Computed values

CuS2O5 [C2/c]; r²SCAN+rVV10; electron density of states mass 11 m_e; effective density of conduction states at 300 K 9e+20 per cm³; distance to the next conduction band of its spin 0.00 eV; hole mass 2.7 m_e; hole density of states mass 5.6 m_e; effective density of valence states at 300 K 3.3e+20 per cm³